Calculated properties

DFT-r2SCAN run on Ag1 F2 Mn1 Se1 [P4/mmm, #123] finished: width of the magnon spectrum = 151 meV
DFT-r2SCAN run on Fe2 O9 Sr3 Ti1 [P4/mmm, #123] finished: width of the magnon spectrum = 252 meV
r²SCAN+rVV10 run on C6H4Cl2N2NiO [P2/c, #13] finished: width of the magnon spectrum = 30 meV
DFT-r2SCAN run on C2 Cr1 Ga2 Mo3 [P3m1, #156] finished: width of the magnon spectrum = 311 meV